First-principles data

Calculations on TaNbW2 (F-43m) with SevenNet-0 (machine-learned potential) yield a unit cell volume (16 atoms) of 272.9 Å³.
Calculations on KGaF4 (potassium gallium fluoride) (I4/mcm, no. 140) with SevenNet-0 (machine-learned potential) yield a conventional cell volume (24 atoms) of 377.6 Å³.
With r²SCAN+rVV10, we obtain for alpha-SnS (Pnma) a unit cell volume (Z = 4) of 196.5 Å³.
Calculations on LiRhS2 (lithium rhodium sulfide) (P-3m1, no. 164) with HSE06 hybrid DFT yield a cell volume of 62.22 Å³ and a number of formula units Z of 1.
Calculations on CNi3Zn (Pm-3m, no. 221) with DFT (PBE) yield a volume of the unit cell (5 atoms) of 53.72 Å³.
With r2SCAN meta-GGA, we obtain for intermetallic MoIr2 (Pnma, no. 62) a unit cell volume of 174.4 Å³ and a number of formula units Z of 4.
With DFT (PBEsol), we obtain for LaAuZn2Ga (Imm2) a volume of the conventional unit cell (10 atoms) of 195.6 Å³.
Calculations on CsAu2Cl2I (P21/m) with MACE-MPA-0 (machine-learned potential) yield a unit-cell volume (12 atoms) of 400.8 Å³.
Calculations on monoclinic NiP2 (C2/c) with r2SCAN meta-GGA yield a unit cell volume (Z = 4) of 176.3 Å³ and a volume per atom of 14.69 Å³.
Calculations on intermetallic Pt2GaAl (P21, no. 4) with r²SCAN+rVV10 yield a unit cell volume of 116.4 Å³, a number of formula units Z of 2 and a volume per atom of 14.55 Å³.
Calculations on intermetallic Ir3Zn4 (R-3m, no. 166) with r²SCAN+rVV10 yield a cell volume V (hexagonal axes, 21 atoms) of 307.3 Å³.
Calculations on Dy3Fe2B10 (dysprosium iron boride) (P2/m, no. 10) with r2SCAN meta-GGA yield a cell volume (Z = 1) of 152.4 Å³ and a volume per atom of 10.16 Å³.
With PET-OMAD-S (machine-learned potential), we obtain for intermetallic MgTiAg4 (Cmmm, no. 65) a unit cell volume of 200.6 Å³ and a number of formula units Z of 2.
Calculations on HfMoN2 (P-6m2) with DFT (PBEsol) yield a volume of the conventional unit cell of 42.82 Å³, a number of atoms in the cell of 4 and a volume per atom of 10.71 Å³.
With DFT (PBEsol), we obtain for SnS2 (tin sulfide) (Fd-3m, no. 227) a cell volume V of 1110 Å³ and a number of atoms in the cell of 48.
With r2SCAN meta-GGA, we obtain for TlV5S10 (Cm) a conventional cell volume of 735.0 Å³ and a number of atoms in the cell of 32.
With r2SCAN meta-GGA, we obtain for AlIn6PSb6 (Imm2, no. 44) a volume of the conventional unit cell of 917.1 Å³ and a number of formula units Z of 2.
Calculations on As4Cl12O4 (P-1, no. 2) with r²SCAN+D4 yield a unit cell volume of 467.8 Å³, a number of formula units Z of 1 and a volume per atom of 23.39 Å³.
With r2SCAN meta-GGA, we obtain for Y2Mn3CoSi4 (yttrium manganese cobalt silicide) (P-4m2, no. 115) a unit cell volume of 156.0 Å³ and a number of formula units Z of 1.
Calculations on CsCu2Br3 (Cmcm) with r²SCAN+rVV10 yield a unit cell volume of 669.8 Å³ and a number of atoms in the cell of 24.
With PBE+D4, we obtain for ordered AlTe0.5Se0.5 (R3m, no. 160) a volume of the conventional unit cell (hexagonal axes) of 328.4 Å³, a number of atoms in the cell of 12 and a volume per atom of 27.37 Å³.
With DFT-LDA, we obtain for SrAg2Si2 (strontium silver silicide) (I4/mmm, no. 139) a unit cell volume of 190.0 Å³, a number of atoms in the cell of 10 and a volume per atom of 19.00 Å³.
With r2SCAN meta-GGA, we obtain for Sc2Rh2O7 (scandium rhodium oxide) (Fd-3m, no. 227) a volume of the unit cell of 941.6 Å³ and a number of atoms in the cell of 88.
Calculations on Zr2NbSiN2 (Cm) with DFT (PBEsol) yield a volume of the conventional unit cell of 363.0 Å³ and a number of atoms in the cell of 24.
Calculations on Sc3AlN4 (scandium aluminum nitride) (R-3m, no. 166) with PET-OMat-S+D3(BJ) (machine-learned potential) yield a volume of the conventional unit cell (hexagonal axes) of 251.4 Å³ and a number of formula units Z of 3.
Calculations on Ba3Ir2Sn4 (C2/m) with r2SCAN meta-GGA yield a cell volume V of 543.2 Å³ and a number of formula units Z of 2.
With DFT (PBEsol), we obtain for Sc2Ga2AlN5 (R3m) a volume of the conventional unit cell (hexagonal axes) of 297.6 Å³ and a number of formula units Z of 3.
With r2SCAN meta-GGA, we obtain for LaPd3O4 (Pm-3n) a cell volume V (16 atoms) of 206.9 Å³.
Calculations on NbVNi2B2 (niobium vanadium nickel boride) (Pmn21, no. 31) with r2SCAN meta-GGA yield a unit-cell volume (12 atoms) of 122.4 Å³.
With DFT (PBEsol), we obtain for Au4Cs6KP4Rb (Cm, no. 8) a unit-cell volume of 1034 Å³ and a number of formula units Z of 2.
With revTPSS, we obtain for smithsonite (CO3Zn) (R-3c, no. 167) a conventional cell volume (hexagonal axes, Z = 6) of 284.4 Å³.
With DFT (PBEsol), we obtain for ordered W0.5Mo0.5 (Cmmm, no. 65) a cell volume of 62.36 Å³ and a number of atoms in the cell of 4.